Computed values

| formula | symmetry | case | measured | method | result |
|---|---|---|---|---|---|
| B1 LaTe | - | - | linear thermal expansion coefficient = 18 10⁻⁶/K (293 to 573 K, X-ray) | PET-OMAD-S (machine-learned potential) | average linear thermal expansion coefficient at 300 K 4.930 ppm/°C; average Grüneisen parameter at 300 K 0.929; heat capacity at 300 K under constant pressure 49.16 J/(mol K); third-law entropy at 298.15 K 99.76 J/(mol K) |
| CuAgAl2S4 | I-4 | - | - | DFT (PBEsol) | average high-frequency dielectric constant 6.547; average linear thermal expansion coefficient at 300 K 5.761 ppm/°C; average Grüneisen parameter at 300 K 0.748; heat capacity at 300 K under constant pressure 175.04 J/(mol K); third-law entropy at 298.15 K 231.20 J/(mol K); directionally averaged long-wavelength refractive index 2.559 |
| GeRu | Pm-3m | element: Ge | - | PBEsol, harmonic | upper bound over lower bound of the lowest phononic bandgap from DFT-PBEsol (taken as 1 without a gap) 1; ZPE (PBEsol) 33.3 meV per atom; phonon entropy at 298 K calculated with the PBEsol functional 60.8 J/(mol K); mean vibration frequency ⟨ω⟩ of germanium atoms with the PBEsol functional 184 cm-1; Ge-sublattice mean force constant with the PBEsol functional 152 N/m; PBEsol rms displacement of Ge along one axis at 0 K 0.0369 Å |
| LiPoTl | Pnma | - | - | PBEsol, harmonic | upper bound over lower bound of the lowest phononic bandgap from DFT-PBEsol (taken as 1 without a gap) 2.99; ZPE (PBEsol) 21.7 meV per atom; phonon entropy at 298 K calculated with the PBEsol functional 150.6 J/(mol K) |